First-principles data

- PbCNI [P3m1]: HSE06 with spin-orbit coupling coefficient of the k-linear term in the conduction-band-edge spin splitting calculated with HSE06 0.72 eV Å, overall single-axis fraction of the CBM spin texture (HSE06) 50 %, HSE06+SOC band gap indirectness (E<sub>dir</sub> − E<sub>g</sub>) 0.01 eV, overall proportion of VBM spin polarization along one axis from HSE06 50 %, valley splitting at the valence band maximum (HSE06) 0.000 meV, proportion of Rashba-type spin texture at the CB edge calculated with HSE06 100 %